Compound  Symmetry  Case  Functional  Remark  Result
NpCrK₂Se₄  P2/m  -  r2SCAN+rVV10  -  orbital-resolved DOS at E_F for Cr 3d (eV⁻¹ per Cr atom) 0.61; orbital-resolved DOS at E_F for Np 6d (eV⁻¹ per Np atom) 0.097; orbital-resolved DOS at E_F for Np 5f (eV⁻¹ per Np atom) 0.57; orbital-resolved DOS at E_F for Se 4p (eV⁻¹ per Se atom) 0.12
Al₁₂Rh₄Ca₃(101̄0)  P6₃/mmc  top layer 4 Al, then Ca  r2SCAN  -  work function φ 3.85 eV
chalcopyrite BeGeN₂  -  Ge on the N site, at the chemical potentials of the host's decomposition phases  r2SCAN with HSE06 band edges  -  E_form at the VBM (q = +3) 2.73 eV; E_form at the VBM (q = +2) 3.60 eV; E_form at the VBM (q = +1) 4.78 eV; E_form at the VBM (q = 0) 6.73 eV; E_form at the VBM (q = -1) 9.72 eV
Pnma NiSi(001) on Pca21 HfO2(100)  -  -  r2SCAN+rVV10  this method failed a lab check: work of separation  ideal work of separation 1.62 J/m^2